Computed values

When tetragonal Ga2CuPdY (I-4m2, No. 119) is calculated with DFT (r2SCAN), the number of 4s electrons per gallium atom in filled states is 1.1, the occupied Ga 4s band centre relative to E_F is -6.95 eV, the number of 4p electrons per gallium atom in filled states is 2.5 and the occupied Ga 4p band centre relative to E_F is -2.80 eV.
When AgSnGeTe3 (P21/m) is calculated with r2SCAN+rVV10, the number of 4d electrons per silver atom in filled states is 9.9, the occupied Ag 4d band centre relative to E_F is -4.35 eV, the number of 5s electrons per tin atom in filled states is 1.8, the occupied Sn 5s band centre relative to E_F is -6.26 eV, the number of 5p electrons per tin atom in filled states is 2.0 and the number of 4s electrons per germanium atom in filled states is 1.7.
When triclinic C17H16Cl3N3O (P-1, No. 2) is calculated with r2SCAN+rVV10, the number of 2p electrons per nitrogen atom in filled states is 3.2, the occupied N 2p band centre relative to the VBM is -4.96 eV, the number of 3p electrons per chlorine atom in filled states is 5.1 and the occupied Cl 3p band centre relative to the VBM is -3.56 eV.
When TlPbVO5 (C2/c) is calculated with DFT (r2SCAN), the number of 6s electrons per thallium atom in filled states is 0.8, the occupied Tl 6s band centre relative to the VBM is -5.17 eV, the number of 6p electrons per thallium atom in filled states is 0.7, the occupied Tl 6p band centre relative to the VBM is -3.19 eV, the number of 6s electrons per lead atom in filled states is 1.8 and the occupied Pb 6s band centre relative to the VBM is -5.04 eV.
When orthorhombic Sn7Pt2La3 (Cmmm, No. 65) is calculated with DFT (r2SCAN), the number of 5s electrons per tin atom in filled states is 1.4, the occupied Sn 5s band centre relative to E_F is -7.51 eV, the number of 5p electrons per tin atom in filled states is 2.6 and the occupied Sn 5p band centre relative to E_F is -2.99 eV.
When orthorhombic K4Rb3O2I3 (Immm, No. 71) is calculated with r2SCAN+rVV10, the number of 4p electrons per rubidium atom in filled states is 6.0, the occupied Rb 4p band centre relative to the VBM is -11.61 eV, the number of 3p electrons per potassium atom in filled states is 6.0, the occupied K 3p band centre relative to the VBM is -14.53 eV, the number of 2p electrons per oxygen atom in filled states is 5.4 and the occupied O 2p band centre relative to the VBM is -0.60 eV.
We ran DFT (r2SCAN) on tetragonal Mo2VGe (P42/mmc, No. 131) and found that its number of 4p electrons per germanium atom in filled states is 3.0 and its occupied Ge 4p band centre relative to E_F is -4.21 eV.
When monoclinic HfGdF7 (P21, No. 4) is calculated with DFT (r2SCAN), the number of 2p electrons per fluorine atom in filled states is 5.5 and the occupied F 2p band centre relative to the VBM is -1.69 eV.
When rhombohedral Cu2MgLa (R-3m, No. 166) is calculated with DFT (r2SCAN), the number of 5d electrons per lanthanum atom in filled states is 2.7, the occupied La 5d band centre relative to E_F is -1.90 eV, the number of 4f electrons per lanthanum atom in filled states is 0.2, the occupied La 4f band centre relative to E_F is -1.77 eV, the number of 3d electrons per copper atom in filled states is 9.7 and the occupied Cu 3d band centre relative to E_F is -3.15 eV.
We ran DFT (r2SCAN) on tetragonal Pd2LuEu (P4/mmm, No. 123) and found that its number of 4f electrons per lutetium atom in filled states is 14, its occupied Lu 4f band centre relative to E_F is -5.09 eV, its number of 4d electrons per palladium atom in filled states is 9.3 and its occupied Pd 4d band centre relative to E_F is -3.29 eV.
We ran DFT (r2SCAN) on cubic ZnPtCoMn (F-43m, No. 216) and found that its number of 3d electrons per manganese atom in filled states is 5.6, its occupied Mn 3d band centre relative to E_F is -2.99 eV, its number of 3d electrons per cobalt atom in filled states is 7.9, its occupied Co 3d band centre relative to E_F is -2.16 eV, its number of 5d electrons per platinum atom in filled states is 9.2 and its occupied Pt 5d band centre relative to E_F is -3.93 eV.
When tetragonal BaB2C2 (P4/mbm, No. 127) is calculated with DFT (r2SCAN), the number of 5p electrons per barium atom in filled states is 5.9, the occupied Ba 5p band centre relative to E_F is -12.78 eV, the number of 2p electrons per boron atom in filled states is 2.3, the number of 2p electrons per carbon atom in filled states is 3.6 and the occupied C 2p band centre relative to E_F is -3.18 eV.
We ran r2SCAN+rVV10 on triclinic Pr3CBr5 (P-1, No. 2) and found that its number of 5d electrons per praseodymium atom in filled states is 1.9, its occupied Pr 5d band centre relative to the VBM is -3.76 eV, its number of 2p electrons per carbon atom in filled states is 3.1, its occupied C 2p band centre relative to the VBM is -4.17 eV, its number of 4p electrons per bromine atom in filled states is 5.3 and its occupied Br 4p band centre relative to the VBM is -4.94 eV.
When Mg2Pt3Au3 (Pmmm) is calculated with DFT (r2SCAN), the number of 5d electrons per platinum atom in filled states is 9.3, the occupied Pt 5d band centre relative to E_F is -2.72 eV, the number of 5d electrons per gold atom in filled states is 9.7 and the occupied Au 5d band centre relative to E_F is -4.60 eV.
When trigonal Ti2GaSr3O9 (P-3m1, No. 164) is calculated with DFT (r2SCAN), the number of 2p electrons per oxygen atom in filled states is 5.0 and the occupied O 2p band centre relative to E_F is -2.01 eV.
When K2TcI2Cl4 (C2/m) is calculated with r2SCAN+rVV10, the number of 3p electrons per potassium atom in filled states is 6.0, the occupied K 3p band centre relative to the VBM is -12.38 eV, the number of 4d electrons per technetium atom in filled states is 5.3, the occupied Tc 4d band centre relative to the VBM is -2.82 eV, the number of 5p electrons per iodine atom in filled states is 5.3 and the occupied I 5p band centre relative to the VBM is -1.04 eV.
We ran r2SCAN+rVV10 on monoclinic C12H10B2N2O2 (P21/c, No. 14) and found that its number of 2p electrons per carbon atom in filled states is 2.8, its occupied C 2p band centre relative to the VBM is -4.97 eV, its number of 1s electrons per hydrogen atom in filled states is 0.6, its occupied H 1s band centre relative to the VBM is -6.34 eV, its number of 2p electrons per boron atom in filled states is 1.6 and its occupied B 2p band centre relative to the VBM is -4.40 eV.
We ran DFT (r2SCAN) on tetragonal AgYbF4 (I4/mcm, No. 140) and found that its number of 2p electrons per fluorine atom in filled states is 5.6 and its occupied F 2p band centre relative to the VBM is -4.14 eV.
When orthorhombic AgYSi (Pnma, No. 62) is calculated with DFT (r2SCAN), the number of 4d electrons per yttrium atom in filled states is 2.1, the occupied Y 4d band centre relative to E_F is -2.56 eV, the number of 4d electrons per silver atom in filled states is 9.7, the occupied Ag 4d band centre relative to E_F is -5.53 eV, the number of 3p electrons per silicon atom in filled states is 3.4 and the occupied Si 3p band centre relative to E_F is -2.55 eV.
When rhombohedral Os2NiBa4O12 (R-3m, No. 166) is calculated with r2SCAN+U, the number of 5p electrons per barium atom in filled states is 5.9, the occupied Ba 5p band centre relative to E_F is -11.87 eV, the number of 3d electrons per nickel atom in filled states is 8.1, the occupied Ni 3d band centre relative to E_F is -4.26 eV, the number of 5d electrons per osmium atom in filled states is 4.8 and the occupied Os 5d band centre relative to E_F is -6.45 eV.
We ran r2SCAN+rVV10 on cubic La4Te3 (I-43d, No. 220) and found that its number of 5d electrons per lanthanum atom in filled states is 2.4, its occupied La 5d band centre relative to E_F is -2.31 eV, its number of 4f electrons per lanthanum atom in filled states is 0.2, its occupied La 4f band centre relative to E_F is -2.02 eV, its number of 5s electrons per tellurium atom in filled states is 1.5 and its occupied Te 5s band centre relative to E_F is -12.24 eV.
We ran r2SCAN+rVV10 on orthorhombic Al2Sr5As6 (Pbam, No. 55) and found that its number of 3p electrons per aluminum atom in filled states is 1.9, its number of 4s electrons per arsenic atom in filled states is 1.7, its occupied As 4s band centre relative to the VBM is -10.31 eV, its number of 4p electrons per arsenic atom in filled states is 4.4 and its occupied As 4p band centre relative to the VBM is -2.10 eV.
We ran r2SCAN+rVV10 on C14H15ClN2O2S (P-1) and found that its number of 2p electrons per carbon atom in filled states is 2.7, its occupied C 2p band centre relative to the VBM is -5.20 eV, its number of 1s electrons per hydrogen atom in filled states is 0.7, its occupied H 1s band centre relative to the VBM is -5.76 eV, its number of 2p electrons per oxygen atom in filled states is 4.5 and its occupied O 2p band centre relative to the VBM is -4.21 eV.
When cubic BiAg2Pd (F-43m, No. 216) is calculated with DFT (r2SCAN), the number of 4d electrons per palladium atom in filled states is 9.5, the occupied Pd 4d band centre relative to E_F is -2.61 eV, the number of 4d electrons per silver atom in filled states is 9.9, the occupied Ag 4d band centre relative to E_F is -4.97 eV, the number of 6s electrons per bismuth atom in filled states is 1.9 and the occupied Bi 6s band centre relative to E_F is -11.20 eV.
When trigonal Zr10GeSb6 (P-31m, No. 162) is calculated with DFT (r2SCAN), the number of 4d electrons per zirconium atom in filled states is 3.3, the occupied Zr 4d band centre relative to E_F is -2.18 eV, the number of 4s electrons per germanium atom in filled states is 1.3, the occupied Ge 4s band centre relative to E_F is -9.01 eV, the number of 4p electrons per germanium atom in filled states is 3.0 and the occupied Ge 4p band centre relative to E_F is -2.79 eV.
When orthorhombic PbTl4I6 (Pbam, No. 55) is calculated with r2SCAN+rVV10, the number of 5p electrons per iodine atom in filled states is 5.2 and the occupied I 5p band centre relative to the VBM is -1.50 eV.
We ran r2SCAN+rVV10 on tetragonal Al2AuCuTe4 (I-4, No. 82) and found that its number of 3d electrons per copper atom in filled states is 9.8, its occupied Cu 3d band centre relative to the VBM is -2.09 eV, its number of 5d electrons per gold atom in filled states is 9.8, its occupied Au 5d band centre relative to the VBM is -3.77 eV, its number of 3p electrons per aluminum atom in filled states is 1.8 and its number of 5s electrons per tellurium atom in filled states is 1.7.
We ran r2SCAN+rVV10 on monoclinic C10H10N4NiS4 (C2/c, No. 15) and found that its number of 1s electrons per hydrogen atom in filled states is 0.6, its occupied H 1s band centre relative to the VBM is -6.10 eV, its number of 3p electrons per sulfur atom in filled states is 4.2 and its occupied S 3p band centre relative to the VBM is -3.33 eV.
We ran DFT (r2SCAN) on tetragonal Bi4CrTi10Sb (I422, No. 97) and found that its number of 6p electrons per bismuth atom in filled states is 3.8, its occupied Bi 6p band centre relative to E_F is -3.71 eV, its number of 5s electrons per antimony atom in filled states is 1.5, its occupied Sb 5s band centre relative to E_F is -10.82 eV, its number of 5p electrons per antimony atom in filled states is 3.8 and its occupied Sb 5p band centre relative to E_F is -4.24 eV.
When triclinic C7H10FO7PS (P-1, No. 2) is calculated with r2SCAN+rVV10, the number of 2p electrons per oxygen atom in filled states is 4.9, the occupied O 2p band centre relative to the VBM is -3.92 eV, the number of 3p electrons per sulfur atom in filled states is 1.5, the occupied S 3p band centre relative to the VBM is -6.77 eV, the number of 2p electrons per fluorine atom in filled states is 5.3 and the occupied F 2p band centre relative to the VBM is -5.25 eV.
We ran DFT (r2SCAN) on tetragonal Cu6Ca2Ge5 (I4/mmm, No. 139) and found that its number of 3d electrons per copper atom in filled states is 9.7, its occupied Cu 3d band centre relative to E_F is -3.31 eV, its number of 4s electrons per germanium atom in filled states is 1.5, its occupied Ge 4s band centre relative to E_F is -8.94 eV, its number of 4p electrons per germanium atom in filled states is 3.5 and its occupied Ge 4p band centre relative to E_F is -3.15 eV.
We ran DFT (r2SCAN) on Mg3Rh5Si6 (Pmmn) and found that its number of 4d electrons per rhodium atom in filled states is 8.5, its occupied Rh 4d band centre relative to E_F is -3.48 eV, its number of 3p electrons per silicon atom in filled states is 2.9 and its occupied Si 3p band centre relative to E_F is -4.35 eV.